{"formula": "Pt3Au6ZnHg2", "sg": "Cmm2", "case": "under biaxial strain of +1% in the (100) plane", "xc": "DFT (r2SCAN)", "lowest q = 0 optical phonon frequency ν_opt (minus sign if imaginary) [1/cm]": 34.25}
{"formula": "SrAgZnGa", "sg": "R3m", "xc": "hybrid DFT (HSE06)", "lowest q = 0 optical phonon frequency ν_opt (minus sign if imaginary) [1/cm]": 52.57}
{"formula": "TiSi2C3", "sg": "P3m1", "xc": "DFT-PBEsol", "lowest q = 0 optical phonon frequency ν_opt (minus sign if imaginary) [1/cm]": 128.6}
{"formula": "YSbO3", "sg": "R3m", "case": "P = 1.5 GPa", "xc": "DFT (r2SCAN)", "lowest q = 0 optical phonon frequency ν_opt (minus sign if imaginary) [1/cm]": 148.4, "average high-frequency dielectric constant": 3.764, "polarization-averaged long-wavelength refractive index": 1.940, "birefringence n_∥ − n_⊥ relative to the optic axis": -0.072}